Computed values

We ran r²SCAN on CdAs2 [I4122] (+1.6% uniaxial strain along [001], other dimensions held) and found that its lowest optical phonon at the zone centre (negative if imaginary) is 52.08 cm⁻¹.
When ordered Al₀.₈Ga₀.₂N [Immm] is calculated with r²SCAN, the lowest optical phonon at the zone centre (negative if imaginary) is 172.4 cm⁻¹, the mean electronic relative permittivity is 5.150 and the long-wavelength refractive index (mean over directions) is 2.269.
When CClN [Pmmn] is calculated with r²SCAN+D3(BJ), the lowest optical phonon at the zone centre (negative if imaginary) is 70.45 cm⁻¹.
When CO2 [Pna21] is calculated with r²SCAN, the lowest optical phonon at the zone centre (negative if imaginary) is 278.6 cm⁻¹, the mean lattice thermal conductivity at 300 K is 75.92 W/(m K) and the mean lattice thermal conductivity at 300 K with a single isotope of each element is 76.19 W/(m K).
We ran r²SCAN on Na₂GeTeO₆ [R-3] (lattice parameters set to Na₂TiTeO₆ values) and found that its lowest optical phonon at the zone centre (negative if imaginary) is 85.69 cm⁻¹.
When Ti₂MoZr₆N₃ [C2/m] is calculated with r²SCAN, the lowest optical phonon at the zone centre (negative if imaginary) is 80.30 cm⁻¹.
We ran r²SCAN on Hf₂Ge [I4/mcm] and found that its lowest optical phonon at the zone centre (negative if imaginary) is 93.21 cm⁻¹.
We ran GGA-PBEsol on CdAsO₂Cl [P2₁/m] (remark: doubtful: two programs disagree under PBEsol) and found that its lowest optical phonon at the zone centre (negative if imaginary) is -144.5 cm⁻¹.
We ran SevenNet-0+D3(BJ) (machine-learned potential) on β-gallium monosulfide ([11-20] axis strained uniaxially by +1%) and found that its lowest optical phonon at the zone centre (negative if imaginary) is 25.98 cm⁻¹.
We ran GGA-PBEsol on ordered K₁.₅Na₀.₅N₂Cl [Cm] and found that its lowest optical phonon at the zone centre (negative if imaginary) is 67.09 cm⁻¹.
When Au4AgSn3 [Pmm2] (+1% uniaxial strain along [001]) is calculated with GGA-PBEsol, the lowest optical phonon at the zone centre (negative if imaginary) is 24.87 cm⁻¹.
We ran r²SCAN on KRbAuBr3F [Pm] and found that its lowest optical phonon at the zone centre (negative if imaginary) is 45.70 cm⁻¹.